Simulation summary

* L12 TiIr3 (Pm-3m): PET-OMat-S (machine-learned potential) cell volume (4 atoms) 58.19 Å³, volume per atom 14.55 Å³
* Y3Co (Cmcm): DFT (r2SCAN) volume of the conventional unit cell (16 atoms) 421.2 Å³, volume per atom 26.32 Å³
* YGaAl2N4 (P3m1): PET-OMat-S (machine-learned potential) unit cell volume (Z = 1) 101.5 Å³
* GaAl2Sb3 (P31m): PET-MAD-S 1.6 (machine-learned potential) cell volume V (12 atoms) 352.1 Å³, volume per atom 29.34 Å³
* Ba2Cl3F13 (R-3): DFT (r2SCAN) cell volume (hexagonal axes) 863.5 Å³, number of formula units Z 3
* FeSnWO6 (C2/c): r²SCAN+U cell volume V 405.7 Å³, number of formula units Z 4, volume per atom 11.27 Å³
* ordered SnTe0.75S0.25 (Cmc21): r²SCAN+rVV10 volume of the conventional unit cell (32 atoms) 982.8 Å³
* NaLaNiCuAs2 (P-6m2): DFT (PBEsol) unit cell volume (12 atoms) 237.7 Å³
* V4ZnSi3 (R3): DFT (r2SCAN) volume of the unit cell (hexagonal axes) 321.4 Å³, number of atoms in the cell 24
* Pd2Se2S (Pmmn): r²SCAN+rVV10 volume of the unit cell (Z = 2) 221.6 Å³
* B2PN (I-42d): r²SCANh unit-cell volume (16 atoms) 136.8 Å³
* Be4IrGa (F-43m): DFT (LDA) unit cell volume 223.0 Å³, number of formula units Z 4
* WMoO6 (Imma): PET-MAD-S 1.6 (machine-learned potential) cell volume 450.5 Å³, number of formula units Z 4
* RaHf8C2N8 (P2/m): DFT (r2SCAN) conventional cell volume (Z = 1) 265.6 Å³
* BaSrZr2O6 (Fm-3m): rigid-ion Morse (force field) conventional cell volume 583.4 Å³, number of formula units Z 4
* InGaS3 (C2/m): SevenNet-l3i5 (machine-learned potential) unit-cell volume 443.6 Å³, number of atoms in the cell 20
* CaVIrGe2 (I-4m2): DFT (LDA) unit cell volume (Z = 2) 170.9 Å³, volume per atom 17.09 Å³
* La2SbAs (R-3m): DFT (LDA) unit cell volume (hexagonal axes) 363.1 Å³, number of atoms in the cell 12, volume per atom 30.26 Å³
* PbGe2SSeTe (I4mm): PET-MAD-S 1.6 (machine-learned potential) cell volume 312.6 Å³, number of formula units Z 2, volume per atom 26.05 Å³
* Y2Zn2In (P4/mbm): PET-OMAD-S (machine-learned potential) unit cell volume (Z = 2) 218.9 Å³
* LiCdO2 (R-3m): SevenNet-l3i5 (machine-learned potential) unit cell volume (hexagonal axes) 137.4 Å³, number of atoms in the cell 12, volume per atom 11.45 Å³
* IrPtAl2 (Cmme): PET-OMAD-S (machine-learned potential) unit-cell volume (16 atoms) 226.3 Å³
* BaCO3 (P63/mmc): SevenNet-l3i5 (machine-learned potential) unit cell volume (Z = 2) 150.8 Å³
* wurtzite CdTe: DFT (PBEsol) volume of the conventional unit cell (4 atoms) 135.5 Å³, volume per atom 33.87 Å³
* NaHgAs (P63/mmc): r²SCAN+rVV10 unit cell volume (Z = 2) 144.8 Å³
* Bi2ZnPtO6 (P21/c): DFT (r2SCAN) conventional cell volume 253.6 Å³, number of formula units Z 2
* LaYSn6 (P4/mmm): DFT (r2SCAN) volume of the unit cell 214.2 Å³, number of formula units Z 1
* In2Ga3Sb3As2 (R3m): DFT (PBEsol) unit cell volume (hexagonal axes) 854.0 Å³, number of formula units Z 3
* hexagonal Gd2O3: DFT (r2SCAN) conventional cell volume (5 atoms) 70.95 Å³
* BaPb3 (R-3m): PET-OMat-S (machine-learned potential) conventional cell volume (hexagonal axes) 1254 Å³, number of atoms in the cell 36
* In4Se3S (Pm-3m): DFT (PBEsol) unit-cell volume 191.4 Å³, number of formula units Z 1
* zinc-blende GaN (F-43m): DFT (LDA) cell volume V (8 atoms) 89.80 Å³